Computed values

Formula & Symmetry & System & Method & Remark & Result \\
\hline
MgPt & #123 & - & DFT (r2SCAN) & - & computed band gap 0.00 eV \\
PrPdPb & #189 & - & DFT (r2SCAN) & - & imaginary part of the interband dielectric function at 3 eV 19; imaginary part of the interband dielectric function at 5 eV 8.2 \\
BaPt2O4 & #88 & - & DFT (r2SCAN) & - & imaginary part of the interband dielectric function at 0.5 eV 65; imaginary part of the interband dielectric function at 0.75 eV 19; imaginary part of the interband dielectric function at 1 eV 9.0; imaginary part of the interband dielectric function at 1.25 eV 4.0; imaginary part of the interband dielectric function at 1.5 eV 1.7; imaginary part of the interband dielectric function at 2 eV 0.62 \\
Ti6N & #162 & - & DFT (r2SCAN) & - & ρλ figure of merit along the worst transport axis 25.8 ×10⁻¹⁶ Ω m² \\
ScHCl & #166 & - & r2SCAN+rVV10 & - & average partial charge on scandium by Bader partitioning 1.64 e; average partial charge on hydrogen by Bader partitioning -0.89 e; average partial charge on chlorine by Bader partitioning -0.74 e \\
Sc3SiSe & #11 & (100)-oriented surface, thickness t = 14.9 Å & DFT (r2SCAN) & - & mean nearest-neighbour distance 2.668 Å; separation of the film's two opposite outermost atomic planes 13.28 Å; closest atom–atom distance 2.554 Å \\
NaSrFeH6 & F-43m & - & DFT (r2SCAN) & - & electron DOS mass m_de 5.1 mₑ; effective DOS N_c (T = 300 K) 2.9e+20 cm^-3; E(next same-spin CB) − E(lowest CB) 1.13 eV; hole DOS effective mass 38 mₑ; effective density of states for holes at T = 300 K 5.9e+21 cm^-3; spacing between the uppermost valence band and the next one of like spin 0.00 eV \\
Li2BaMnV2O8 & P-3 & - & r2SCAN+U shifted to the HSE06 gap & - & n(0) 2.02; ε_inf 4.08; refractive index at 589 nm 2.09; birefringence in the long-wavelength limit 0.008; birefringence at 589 nm 0.015; Abbe coefficient 20 \\
ScMgPdGa & #216 & - & DFT (r2SCAN) & - & imaginary part of the interband dielectric function at 3 eV 10; imaginary part of the interband dielectric function at 5 eV 12 \\
hcp hafnium & - & - & DFT (r2SCAN) & - & √⟨u_c²⟩ of Hf at 298 K 0.071 Å; u_rms of Hf perpendicular to c at 298 K 0.073 Å \\
ordered Mg0.75Zn0.25Au & #123 & (110)-oriented surface, thickness t = 11.5 Å & r2SCAN+SOC & doubtful: it includes the strain energy of another functional's geometry & γ_surf 0.92 J/m^2 \\
CdGaCrO4 & Imma & - & r2SCAN+U & - & principal component of the electric field gradient at the chromium site -2.30 ×10²¹ V/m²; EFG asymmetry (Cr) 0.01; abs(C_Q) for Cr 8.34 MHz; Cr NQR frequency ν_NQR (highest line) 4.17 MHz \\